{"formula": "Zr₄Ag₄AlGa₃", "sg": "Imm2, #44", "xc": "DFT-r2SCAN", "conventional cell volume [Å³]": 440.3, "number of formula units Z": 2}
{"formula": "YAs₃S₆", "sg": "R-3, #148", "xc": "r2SCAN+rVV10", "conventional cell volume (hexagonal axes) [Å³]": 1559, "number of atoms in the cell": 60}
{"formula": "Np₂Sb", "sg": "P6₃/mmc, #194", "xc": "DFT-r2SCAN", "conventional cell volume [Å³]": 132.1, "number of atoms in the cell": 6, "volume per atom [Å³]": 22.02}
{"formula": "KH2PO3S", "sg": "Cm", "xc": "DFT-r2SCAN", "conventional cell volume [Å³]": 229.4, "number of formula units Z": 2}
{"formula": "Au₂B", "sg": "P6₃/mmc, #194", "xc": "DFT-r2SCAN", "conventional cell volume (Z = 2) [Å³]": 86.80, "volume per atom [Å³]": 14.47}
{"formula": "LiSbS2", "sg": "P21/m", "xc": "r2SCAN+rVV10", "conventional cell volume [Å³]": 180.2, "number of atoms in the cell": 8, "volume per atom [Å³]": 22.53}
{"formula": "BaPd₅H₆", "sg": "P3m1, #156", "xc": "DFT-r2SCAN", "conventional cell volume (12 atoms) [Å³]": 140.6}
{"formula": "Ag₃HBr₂", "sg": "P-3m1, #164", "xc": "RPBE", "conventional cell volume (Z = 1) [Å³]": 125.7, "volume per atom [Å³]": 20.95}
{"formula": "Sr₄Zr₃O₁₀", "sg": "Pbca, #61", "xc": "DFT-HSE06", "conventional cell volume (Z = 4) [Å³]": 981.2, "volume per atom [Å³]": 14.43}
{"formula": "rutile VO₂", "xc": "PET-OMAD-S (machine-learned potential)", "conventional cell volume (Z = 2) [Å³]": 56.99}
{"formula": "BaCo₂AsPO₈", "sg": "R3, #146", "xc": "DFT-PBE", "conventional cell volume (hexagonal axes, Z = 3) [Å³]": 509.5}
{"formula": "AgIn36Te17Se18", "sg": "Cm", "xc": "r2SCAN+rVV10", "conventional cell volume (Z = 2) [Å³]": 4598}
{"formula": "rock-salt ZrN", "sg": "Fm-3m", "xc": "DFT-r2SCAN", "conventional cell volume (Z = 4) [Å³]": 96.17}
{"formula": "TaMo₂S₃Se₃", "sg": "Cm, #8", "xc": "r2SCAN+rVV10", "conventional cell volume (Z = 2) [Å³]": 366.4, "volume per atom [Å³]": 20.36}
{"formula": "Y₆MoSb₂", "sg": "P-62m, #189", "xc": "DFT-r2SCAN", "conventional cell volume (Z = 1) [Å³]": 253.3}
{"formula": "Au₂SbSe", "sg": "R-3m, #166", "xc": "HSE12s", "conventional cell volume (hexagonal axes, 12 atoms) [Å³]": 259.4}
{"formula": "Sc₂Ti₂Sb₂N", "sg": "I4/mmm, #139", "xc": "DFT-r2SCAN", "conventional cell volume [Å³]": 256.8, "number of atoms in the cell": 14}
{"formula": "Li3Si", "sg": "Pm-3m", "xc": "AM05", "conventional cell volume (Z = 1) [Å³]": 60.26, "volume per atom [Å³]": 15.06}
{"formula": "Ba₆NpO₈", "sg": "Fm-3m, #225", "xc": "DFT-r2SCAN", "conventional cell volume (Z = 4) [Å³]": 1298}
{"formula": "La₃RuTl", "sg": "P6₃/m, #176", "xc": "DFT-r2SCAN", "conventional cell volume [Å³]": 303.6, "number of formula units Z": 2, "volume per atom [Å³]": 30.36}
{"formula": "Ra2EuUO6", "sg": "P21/c", "xc": "DFT-r2SCAN", "conventional cell volume [Å³]": 351.8, "number of atoms in the cell": 20}
{"formula": "D022 HfAl₃", "sg": "I4/mmm, #139", "xc": "DFT-PBE", "conventional cell volume [Å³]": 139.2, "number of atoms in the cell": 8}
{"formula": "CsSrI₃", "sg": "Cmcm, #63", "xc": "r2SCAN+rVV10", "conventional cell volume (Z = 4) [Å³]": 929.8}
{"formula": "Rh2Co3Ni", "sg": "C2/m", "xc": "DFT-r2SCAN", "conventional cell volume (12 atoms) [Å³]": 144.2, "volume per atom [Å³]": 12.01}